First-principles data

| compound | space group | theory | Re(ε) at 633 nm | imaginary part of the dielectric constant at a wavelength of 633 nm |
|---|---|---|---|---|
| LaRh2PdGa4 | R-3m | r2SCAN | -2.7 | 15 |